DFT results

- Ni8B3C [No. 89]: HISS conventional cell volume 99.97 Å³, number of atoms in the cell 12
- Au7Cu [Cmmm]: HISS (remark: doubtful: it relaxed to a cell whose proportions differ from the given one's by over 8%) conventional cell volume 270.5 Å³, number of formula units Z 2, volume per atom 16.91 Å³
- TlAc(SeO3)2 [No. 148]: DFT (r2SCAN) conventional cell volume (hexagonal axes) 577.8 Å³, number of atoms in the cell 30
- TaInS2 [No. 187]: TM conventional cell volume 81.14 Å³, number of atoms in the cell 4
- MnGa4 [No. 229]: MS2 conventional cell volume (10 atoms) 165.8 Å³
- Y2Si3O3N4 melilite: DFT (r2SCAN) conventional cell volume 282.5 Å³, number of atoms in the cell 24, volume per atom 11.77 Å³
- GaB4P4Sb [No. 44]: DFT-LDA conventional cell volume (Z = 2) 279.2 Å³
- cubic Laves phase ScNi2: r²SCAN+rVV10 conventional cell volume 317.9 Å³, number of atoms in the cell 24, volume per atom 13.24 Å³
- ordered Zn0.25Hg0.75Se [No. 38]: DFT-LDA conventional cell volume 418.9 Å³, number of atoms in the cell 16
- Ni6InAs [P4/mmm]: DFT (PBEsol) conventional cell volume (Z = 1) 94.00 Å³, volume per atom 11.75 Å³
- Hf2VRu [P4/mmm]: rSCAN (remark: not the ground state) conventional cell volume 70.19 Å³, number of formula units Z 1, volume per atom 17.55 Å³
- SrLaInO4 [I4mm]: WC conventional cell volume 214.2 Å³, number of formula units Z 2